DFT results

We ran DFT-r2SCAN on Zn3WN4 (Pmn21) and found that its b-axis hole mass mh,b is 1.3 mₑ, its c-axis hole effective mass is 1.7 mₑ and its a-axis hole effective mass is 1.8 mₑ. We ran r2SCAN+U on Na2Fe(AsO4)(CO3) (P21/m) and found that its valence-band hole effective mass at an angle of 7° to the reciprocal axis a* is 20 mₑ. When GeV3O9 (Cc) is calculated with r2SCAN+U, the hole band mass in a direction inclined at 5° to [001] is 2.9 mₑ, the b-axis hole mass mh,b is 3.3 mₑ and the valence-band hole effective mass at an angle of 5° to the reciprocal axis a* is 19 mₑ. We ran r2SCAN+U on Fe4O5F3 (P-1, No. 2) and found that its hole effective mass at 2° from [10−1] is 1.1 mₑ, its hole effective mass at 22° from [110] is 3.5 mₑ and its hole effective mass at 19° from [1−10] is 9.8 mₑ. When K2Li12Te7 (P-3) is calculated with DFT-r2SCAN, the effective hole mass parallel to the ab plane is 25 mₑ and the c-axis hole effective mass is 0.33 mₑ. When Na2Co2(C2O4)3·2H2O (P2_1/c, No. 14) is calculated with r2SCAN+U+rVV10, the hole effective mass at 10° from the a axis is 17 mₑ and the hole effective mass at 10° from the c* axis is 41 mₑ. When Sr6Bi2SbP (P2_1/c, No. 14) is calculated with r2SCAN+rVV10, the hole band mass in a direction inclined at 13° to [001] is 0.89 mₑ, the b-axis hole mass mh,b is 2.3 mₑ and the valence-band hole effective mass at an angle of 13° to the reciprocal axis a* is 4.3 mₑ. When Zn2MnI6 (C2/m, No. 12) is calculated with r2SCAN+U+rVV10, the b-axis hole mass mh,b is 0.28 mₑ and the hole effective mass at 12° from the c* axis is 10 mₑ. When Rb2(O2)F6 (P1, No. 1) is calculated with DFT-r2SCAN, the c-axis hole effective mass is 0.60 mₑ. We ran r2SCAN+rVV10 on VSeBr (C2/m, No. 12) and found that its hole effective mass at 12° from the a axis is 2.0 mₑ, its b-axis hole mass mh,b is 3.3 mₑ and its hole effective mass at 12° from the c* axis is 5.3 mₑ. When Li6Sr3Ta2O11 (Pmma, No. 51) is calculated with DFT-r2SCAN, the a-axis hole effective mass is 1.3 mₑ and the c-axis hole effective mass is 4.8 mₑ. We ran r2SCAN+rVV10 on Sc(HCO2)3 (R-3c, No. 167) and found that its effective hole mass parallel to the ab plane is 3.4 mₑ and its c-axis hole effective mass is 2.4 mₑ. We ran DFT-r2SCAN on TlYZnS3 (Cmcm, No. 63) and found that its c-axis hole effective mass is 0.69 mₑ, its a-axis hole effective mass is 0.91 mₑ and its b-axis hole mass mh,b is 1.8 mₑ. We ran r2SCAN+rVV10 on Tl3AgNp2S6 (C2/m, No. 12) and found that its hole effective mass at 8° from [10−1] is 0.54 mₑ, its b-axis hole mass mh,b is 1.4 mₑ and its hole effective mass at 16° from [101] is 1.8 mₑ. We ran DFT-r2SCAN on NZP-type CaHf4(PO4)6 and found that its effective hole mass parallel to the ab plane is 8.8 mₑ and its c-axis hole effective mass is 38 mₑ. We ran r2SCAN+U+rVV10 on NiC4O4·4H2O (C2/c, No. 15) and found that its c-axis hole effective mass is 1.3 mₑ, its b-axis hole mass mh,b is 4.9 mₑ and its effective hole mass mh along the reciprocal axis a* is 12 mₑ.